| crystal | space group | theory | remark | net moment per formula unit [μB] |
|---|---|---|---|---|
| Mn4Be3Si3O12S | P-43n | vdW-DF-cx | in its own antiferromagnetic order | 0.00 |
| LaBa26O27 | Fm-3m | r2SCAN | - | 0.00 |